Computed values

Task: estimate the HSE06 hybrid DFT result for Zr$_3$Y (P4/mmm, no. 123) (remark: without LO-TO splitting).
Answer: maximum zone-center phonon frequency (no LO-TO splitting) 182 cm⁻¹

Q: What does r2SCAN+rVV10 give for SnNaSbTe$_3$ (P3m1, no. 156)?
A: The average QTAIM charge of Na is 0.84 e, the average QTAIM charge of Sn is 0.71 e, the average QTAIM charge of Sb is 0.67 e and the average QTAIM charge of Te is -0.74 e.

Q: What does r2SCAN+rVV10 give for a film of Ta$_2$Te$_3$(20$\bar{1}$) on 4H SiC(11$\bar{2}$0) (remark: this method failed a lab check: work of separation)?
A: The ideal work of separation is 0.36 J/m^2.

Task: estimate the r2SCAN meta-GGA result for ThMn12-type ZrFe12 (I4/mmm).
Answer: G-modulus 75.5 GPa, modulus of elasticity 196 GPa, transverse contraction ratio 0.29, mass density 7.61 g/cm3, modulus of hydrostatic compression 159 GPa and elastic anisotropy index Aᵁ 0.02